CuAu-ordered CuAlS2, temperature: 300 / DFT-r2SCAN / c-axis phonon thermal conductivity κph at T = 300 K (Boltzmann transport equation, r²SCAN meta-GGA): 8.49 W/mK
orthorhombic RbAuO2 (Pmmm), temperature: 300 / DFT-r2SCAN / c-axis phonon thermal conductivity κph at T = 300 K (Boltzmann transport equation, r²SCAN meta-GGA): 28.22 W/mK
LuWB4 (Pbam), temperature: 300 / DFT-r2SCAN / c-axis phonon thermal conductivity κph at T = 300 K (Boltzmann transport equation, r²SCAN meta-GGA): 40.51 W/mK
orthorhombic CdZn2S3 (Imm2), temperature: 300 / DFT-r2SCAN / c-axis phonon thermal conductivity κph at T = 300 K (Boltzmann transport equation, r²SCAN meta-GGA): 13.35 W/mK
monoclinic DyBO3 (C2/c), temperature: 300 / DFT-r2SCAN / c-axis phonon thermal conductivity κph at T = 300 K (Boltzmann transport equation, r²SCAN meta-GGA): 7.22 W/mK
TlTaWO6 (Ima2), temperature: 300 / DFT-r2SCAN / c-axis phonon thermal conductivity κph at T = 300 K (Boltzmann transport equation, r²SCAN meta-GGA): 1.48 W/mK